According to DFT-r2SCAN, the 151Eu Mössbauer effect in Sn12EuNa10 in I-43m has an isomer shift against EuF3 (Eu) of -10.1 mm/s and a quadrupole coupling (Eu) of 0.00 mm/s.
At the r2SCAN+rVV10 level, the 151Eu Mössbauer effect in C8H7EuO9S in P-1 shows an isomer shift against EuF3 (Eu) of 0.7 mm/s.